Calculated properties

TlPbI3 in Cmcm
functional: r2SCAN+rVV10
nearest neighbours (Pb–I): 3.19 Å
nearest neighbours (Tl–I): 3.45 Å